DFT results

compound	symmetry	system	measured	theory	remark	result
PuRb2Cl5	Pnma	-	-	r2SCAN+rVV10	-	energy above hull 0.0 meV/atom; cohesive energy 3.96 eV/atom; density 4.25 g/cm³; formation energy with spin-orbit coupling -2.453 eV/atom
PaK3Ge2Te6	C2/m	-	-	r2SCAN with spin–orbit coupling	-	valence spin splitting 0.00 meV; valence spin splitting coefficient α 0.00 eV Å; conduction spin splitting 0.00 meV; conduction spin splitting coefficient α 0.00 eV Å
SnAu2S3	Cmc21	-	-	r2SCAN with spin–orbit coupling	-	undoped conductivity over relaxation time (900 K) 0.0020 ×10¹⁸ per Ω m s
Ga6La2Ba	P6/mmm	-	-	r2SCAN meta-GGA	-	mean interband ε2 from 800 to 2500 nm 22
MgPbTl2O6	R3	-	-	HSE06 hybrid DFT	-	calculated band gap 1.29 eV
ScSb3S6	Pnma	-	-	r2SCAN+rVV10	-	net magnetic moment 0.00 μB/atom
GaIn3Ca4	P4/mmm	-	-	r2SCAN meta-GGA	metallic, and in good metals electrons carry most of the heat	bulk over shear modulus 1.63; longitudinal sound speed 4.01 km/s; transverse sound speed 2.33 km/s; mean sound speed 2.58 km/s; Debye temperature 255 K; minimum lattice thermal conductivity 0.53 W/(m K)
Sr2Cs6Si2S8IBr	P21	-	-	r2SCAN meta-GGA	-	formation energy -1.66 eV/atom
UO	Fm-3m	-	a = 4.93 Å (NaCl type, 298 K)	HSE06+D3	-	lattice constant a 4.822 Å
Ba2MgBiSb	Cmc21	at 300 K	-	r2SCAN+rVV10	-	lattice thermal conductivity (a) 2.1 W/(m K); lattice thermal conductivity (b) 1.1 W/(m K); lattice thermal conductivity (c) 1.5 W/(m K)
Cu3GeS4	I-42m	neutral V_Cu center	-	r2SCAN meta-GGA	-	change of the net moment by a vacancy 0.00 μB
VCuP2S6	P1	-	-	r2SCAN+rVV10	-	net magnetic moment 0.20 μB/atom
Sc3Y2S6	C2/m	-	-	r2SCAN meta-GGA	-	reflectance (450 nm) 10 %; reflectance (550 nm) 7 %; reflectance (633 nm) 26 %; reflectance (650 nm) 31 %
KMgAs	P4/nmm	-	-	r2SCAN+rVV10	-	electron density of states mass 0.18 m_e; effective density of conduction states at 300 K 1.9e+18 per cm³; distance to the next conduction band 0.52 eV; hole mass 0.81 m_e; hole density of states mass 3.1 m_e; effective density of valence states at 300 K 1.3e+20 per cm³
In2AlP3	I-4m2	holes	-	r2SCAN with spin–orbit coupling	-	Seebeck coefficient at 300 K (doping 1e+18 per cm³) 482 μV/K; Seebeck coefficient at 300 K (doping 1e+19 per cm³) 292 μV/K; Seebeck coefficient at 300 K (doping 1e+20 per cm³) 130 μV/K; Seebeck coefficient at 300 K (doping 1e+21 per cm³) 53 μV/K
melt-quenched amorphous Hf-Ti-O (cation ratio Hf:Ti = 75:25)	-	-	-	r2SCAN+rVV10	a learned potential made the glass; this method failed its lab check; its conductivities tend to be low	Allen-Feldman thermal conductivity (100 K) 0.406 W/(m K); Allen-Feldman thermal conductivity (150 K) 0.575 W/(m K); Allen-Feldman thermal conductivity (200 K) 0.706 W/(m K); Allen-Feldman thermal conductivity (250 K) 0.802 W/(m K); Allen-Feldman thermal conductivity (400 K) 0.961 W/(m K); Allen-Feldman thermal conductivity (500 K) 1.01 W/(m K)